Ba$_4$B$_{11}$O$_{20}$F [Cmc2$_1$] by r²SCANh -> volume of the unit cell 1738 Å³, number of formula units Z 4, volume per atom 12.07 Å³
SnAlSc$_6$C$_2$ [Fm-3m] by DFT (PBEsol) -> volume of the unit cell (40 atoms) 717.2 Å³
Al$_7$NiTi$_4$ [Immm] by DFT (PBEsol) -> volume of the unit cell (24 atoms) 360.2 Å³, volume per atom 15.01 Å³
MoSr$_3$O$_6$ [R-3] by r2SCAN meta-GGA -> volume of the unit cell (hexagonal axes, Z = 3) 445.8 Å³, volume per atom 14.86 Å³
CuAl2-type CuIn2 [I4/mcm] by HSE06 hybrid DFT -> volume of the unit cell (Z = 4) 239.2 Å³
Hg$_4$Se$_3$Te [R3m] by DFT (PBEsol) -> volume of the unit cell (hexagonal axes) 729.3 Å³, number of formula units Z 3, volume per atom 30.39 Å³
L12 Al$_3$Ti [Pm-3m] by DFT (PBE) -> volume of the unit cell 63.00 Å³, number of atoms in the cell 4, volume per atom 15.75 Å³
MnO$_2$ [P-3m1] by r²SCAN+U -> volume of the unit cell 111.6 Å³, number of formula units Z 4, volume per atom 9.300 Å³
Mg4Pd12B [Im-3m] by r2SCAN meta-GGA -> volume of the unit cell 504.9 Å³, number of atoms in the cell 34, volume per atom 14.85 Å³
Ni$_{17}$Sc$_2$ [R-3m] by r2SCAN meta-GGA -> volume of the unit cell (hexagonal axes, Z = 3) 671.5 Å³
TaLaBa$_2$O$_6$ [R-3] by r2SCAN meta-GGA -> volume of the unit cell (hexagonal axes, Z = 3) 485.9 Å³
Au$_2$GeS$_3$ [Cmc2$_1$] by r2SCAN meta-GGA -> volume of the unit cell (24 atoms) 573.8 Å³, volume per atom 23.91 Å³